r2SCAN+rVV10 with HSE06 band edges run on anti-bixbyite Mg₃P₂(100)/cubic Ge(100) junction finished: valence band offset Ev(Mg₃P₂) − Ev(Ge) = -1.32 eV, conduction band offset Ec(Mg₃P₂) − Ec(Ge) = 0.244 eV
r2SCAN+rVV10 with HSE06 band edges run on P4/nmm NdSF(001) on I-4 Cu2ZnSnSe4(100) (remark: 4f levels left out) finished: valence band offset Ev(NdSF) − Ev(Cu₂ZnSnSe₄) = -1.01 eV, conduction band offset Ec(NdSF) − Ec(Cu₂ZnSnSe₄) = 0.28 eV
r2SCAN+rVV10 with HSE06 band edges run on monoclinic BiO₂(100)/orthorhombic InGaN₂(010) [wurtzite (10-10)] junction finished: valence band offset Ev(BiO₂) − Ev(InGaN₂) = -1.25 eV, conduction band offset Ec(BiO₂) − Ec(InGaN₂) = -0.54 eV
r2SCAN+rVV10 with HSE06 band edges run on cubic Si(110)/pyrite-type RuTe₂(110) junction finished: valence band offset Ev(Si) − Ev(RuTe₂) = 0.729 eV, conduction band offset Ec(Si) − Ec(RuTe₂) = 1.14 eV
r2SCAN+rVV10 with HSE06 band edges run on orthorhombic Al₂TiO₅(010)/orthorhombic BaTiO₃(010) junction finished: valence band offset Ev(Al₂TiO₅) − Ev(BaTiO₃) = -0.397 eV, conduction band offset Ec(Al₂TiO₅) − Ec(BaTiO₃) = 0.809 eV
r2SCAN+rVV10 with HSE06 band edges run on tetragonal CuGaTe₂(110)/hexagonal WSe₂(0001) junction finished: valence band offset Ev(CuGaTe₂) − Ev(WSe₂) = 0.0987 eV, conduction band offset Ec(CuGaTe₂) − Ec(WSe₂) = -0.117 eV
r2SCAN+rVV10 run on tetragonal AgAlSe₂(110)/tetragonal MgSiAs₂(110) junction (remark: not checked against measurements) finished: valence band offset Ev(AgAlSe₂) − Ev(MgSiAs₂) = -0.46 eV, conduction band offset Ec(AgAlSe₂) − Ec(MgSiAs₂) = -0.13 eV
r2SCAN+rVV10 with HSE06 band edges run on cubic GeTe(100)/cubic AgCl(100) junction finished: valence band offset Ev(GeTe) − Ev(AgCl) = 1.20 eV, conduction band offset Ec(GeTe) − Ec(AgCl) = -0.88 eV
r2SCAN+rVV10 with HSE06 band edges run on cubic BaO(100)/cubic SrTiO₃(100) junction, lattice match 2 finished: valence band offset Ev(BaO) − Ev(SrTiO₃) = 0.447 eV, conduction band offset Ec(BaO) − Ec(SrTiO₃) = 0.339 eV
r2SCAN+rVV10 with HSE06 band edges run on hexagonal WS₂(0001)/cubic SnTe(100) junction finished: valence band offset Ev(WS₂) − Ev(SnTe) = -1.10 eV, conduction band offset Ec(WS₂) − Ec(SnTe) = 0.151 eV
r2SCAN+rVV10 with HSE06 band edges run on antifluorite Li₂O(111)/cubic GaN(111)A junction finished: valence band offset Ev(Li₂O) − Ev(GaN) = -1.65 eV, conduction band offset Ec(Li₂O) − Ec(GaN) = 2.02 eV
r2SCAN+rVV10 with HSE06 band edges run on F-43m InP(110) on P-4m2 AlInAs2(100) [zincblende (110)] finished: valence band offset Ev(InP) − Ev(AlInAs₂) = -0.26 eV, conduction band offset Ec(InP) − Ec(AlInAs₂) = -0.28 eV
r2SCAN+rVV10 with HSE06 band edges run on cubic ZnS(110)/cubic GaP(110) junction finished: valence band offset Ev(ZnS) − Ev(GaP) = -1.09 eV, conduction band offset Ec(ZnS) − Ec(GaP) = 0.10 eV; vs experiment: the interface of ZnS with GaP: valence band offset = 0.83 eV (GaP's edge is the higher)
r2SCAN+rVV10 with HSE06 band edges run on cubic MgRh₂O₄(111)/hexagonal MoSe₂(0001) junction finished: valence band offset Ev(MgRh₂O₄) − Ev(MoSe₂) = -0.556 eV, conduction band offset Ec(MgRh₂O₄) − Ec(MoSe₂) = 1.16 eV
r2SCAN+rVV10 with HSE06 band edges run on I-42d AgGaSe2(101) on I-42d AgAlSe2(101) finished: valence band offset Ev(AgGaSe₂) − Ev(AgAlSe₂) = 0.311 eV, conduction band offset Ec(AgGaSe₂) − Ec(AgAlSe₂) = -0.613 eV
r2SCAN+rVV10 with HSE06 band edges run on orthorhombic Sr₂Ta₂O₇(010)/cubic Mg₂Ge(110) junction finished: valence band offset Ev(Sr₂Ta₂O₇) − Ev(Mg₂Ge) = -4.17 eV, conduction band offset Ec(Sr₂Ta₂O₇) − Ec(Mg₂Ge) = -0.23 eV
r2SCAN+rVV10 with HSE06 band edges run on P63/mmc MoS2(0001) on Fm-3m NaCl(100) finished: valence band offset Ev(MoS₂) − Ev(NaCl) = 1.78 eV, conduction band offset Ec(MoS₂) − Ec(NaCl) = -3.45 eV
r2SCAN+rVV10 with HSE06 band edges run on cubic ZnSe(100)/orthorhombic YCuS₂(100) junction finished: valence band offset Ev(ZnSe) − Ev(YCuS₂) = 0.405 eV, conduction band offset Ec(ZnSe) − Ec(YCuS₂) = 0.0948 eV
r2SCAN+rVV10 with HSE06 band edges run on cubic AgBr(100)/cubic BaTe(100) junction finished: valence band offset Ev(AgBr) − Ev(BaTe) = -0.433 eV, conduction band offset Ec(AgBr) − Ec(BaTe) = -0.532 eV
r2SCAN+rVV10 with HSE06 band edges run on rock-salt MgO(100)/rock-salt NaH(100) junction finished: valence band offset Ev(MgO) − Ev(NaH) = -0.924 eV, conduction band offset Ec(MgO) − Ec(NaH) = 0.873 eV
r2SCAN+rVV10 with HSE06 band edges run on I41/amd CaCrO4(100) on C2/m As2Te3(001) finished: valence band offset Ev(CaCrO₄) − Ev(As₂Te₃) = -3.24 eV, conduction band offset Ec(CaCrO₄) − Ec(As₂Te₃) = -0.35 eV
r2SCAN+rVV10 with HSE06 band edges run on Fm-3m HfO2(110) on Ima2 Ca2Al2O5(010) finished: valence band offset Ev(HfO₂) − Ev(Ca₂Al₂O₅) = -0.17 eV, conduction band offset Ec(HfO₂) − Ec(Ca₂Al₂O₅) = -0.02 eV
r2SCAN+rVV10 with HSE06 band edges run on I-42d CuBSe2(103) on Pnnm FeP2(010) finished: valence band offset Ev(CuBSe₂) − Ev(FeP₂) = 0.45 eV, conduction band offset Ec(CuBSe₂) − Ec(FeP₂) = 1.18 eV
r2SCAN+rVV10 with HSE06 band edges run on orthorhombic AlGaN₂(100) [wurtzite (11-20)]/cubic GaP(110) junction finished: valence band offset Ev(AlGaN₂) − Ev(GaP) = -1.57 eV, conduction band offset Ec(AlGaN₂) − Ec(GaP) = 0.61 eV
r2SCAN+rVV10 with HSE06 band edges run on orthorhombic InOF(100)/rhombohedral CaCO₃(213̄4) junction, lattice match 3 finished: valence band offset Ev(InOF) − Ev(CaCO₃) = -1.02 eV, conduction band offset Ec(InOF) − Ec(CaCO₃) = -5.01 eV
r2SCAN+rVV10 with HSE06 band edges run on cubic PbTe(100)/cubic InP(110) junction finished: valence band offset Ev(PbTe) − Ev(InP) = 0.498 eV
r2SCAN+rVV10 with HSE06 band edges run on antifluorite Mg₂Si(110)/cubic GaN(110) junction finished: valence band offset Ev(Mg₂Si) − Ev(GaN) = 2.26 eV, conduction band offset Ec(Mg₂Si) − Ec(GaN) = -0.21 eV
r2SCAN+rVV10 with HSE06 band edges run on rock-salt NaI(110)/hexagonal CdS(101̄0) junction finished: valence band offset Ev(NaI) − Ev(CdS) = -0.0566 eV, conduction band offset Ec(NaI) − Ec(CdS) = 2.22 eV
r2SCAN+rVV10 with HSE06 band edges run on cubic CaTe(100)/tetragonal AgLaOS(001) junction finished: valence band offset Ev(CaTe) − Ev(AgLaOS) = 0.44 eV, conduction band offset Ec(CaTe) − Ec(AgLaOS) = 0.07 eV
r2SCAN+rVV10 with HSE06 band edges run on orthorhombic AlGaN₂(010) [wurtzite (10-10)]/rhombohedral AgInO₂(011̄2) junction finished: valence band offset Ev(AlGaN₂) − Ev(AgInO₂) = -0.69 eV, conduction band offset Ec(AlGaN₂) − Ec(AgInO₂) = 2.08 eV
r2SCAN+rVV10 with dielectric-dependent hybrid r2SCAN band edges run on F-43m BeTe(110) on P-4m2 AlGaAs2(112) [zincblende (110)], fit 2 (remark: not checked against measurements) finished: valence band offset Ev(BeTe) − Ev(AlGaAs₂) = -0.11 eV, conduction band offset Ec(BeTe) − Ec(AlGaAs₂) = 0.76 eV
r2SCAN+rVV10 with HSE06 band edges run on tetragonal HfO₂(100)/orthorhombic Ge₂ON₂(110) junction finished: valence band offset Ev(HfO₂) − Ev(Ge₂ON₂) = -1.02 eV, conduction band offset Ec(HfO₂) − Ec(Ge₂ON₂) = 0.82 eV